According to r2SCAN+rVV10 shifted to the HSE06 gap, C12H10O16Tb2 [P-1] has a refractive index at 589 nm (at 37° from a) of 1.63, a refractive index at 589 nm (at 21° from c) of 1.79 and a refractive index at 589 nm (at 43° from b) of 1.85. At the r2SCAN+rVV10 level, Cs3Tl2Cl9 [R-3c] shows a gap slope with pressure of -30.8 meV/GPa, a computed gap slope with log volume of 0.56 eV, a computed least direct gap slope with log volume of 0.22 eV and a hydrostatic bulk modulus of 18.2 GPa. At the DFT (r2SCAN) level, LiPdGe [P63/mmc] shows a magnetic moment of 0.00 μB/atom. According to HSE06 + SOC, WGe2 [Pnma] has a undoped conductivity over relaxation time (300 K) of 33 ×10¹⁸ per Ω m s, a undoped conductivity over relaxation time (600 K) of 35 ×10¹⁸ per Ω m s and a undoped conductivity over relaxation time (900 K) of 38 ×10¹⁸ per Ω m s. According to r2SCAN shifted to the HSE06 gap, Ca3Dy2UN6 [C2/m] has a refractive index at long wavelengths of 2.53, an electronic permittivity of 6.40, a refractive index at 589 nm of 2.72, a birefringence at long wavelengths of 0.122, a birefringence at 589 nm of 0.159 and a Abbe number of 8.3. According to hybrid DFT (HSE06), the Al–Ca complex (Al_Ga–Ca_Ga) in wurtzite GaN [P63mc] has a binding energy (positive if they attract) (Fermi level at the valence band's top) of 0.07 eV, a binding energy (positive if they attract) (Fermi level at mid-gap) of 0.05 eV, a binding energy (positive if they attract) (Fermi level at the conduction band's bottom) of 0.05 eV and a binding energy (positive if they attract) (between neutral defects) of 0.05 eV. At the MS1 level, YCoSi2 [Cmcm] (at the lattice parameters of LaCoSi2) shows a magnetic moment of 0.14 μB/atom. According to DFT (r2SCAN), Ta0.66N0.34 glass (remark: a learned potential made the glass; some cells are partly ordered) has a density of 14.5 g/cm³.